First-principles data

compound  symmetry  functional  net moment [μB/formula unit]
Li3CuCl4  P-43m  r²SCAN  0.00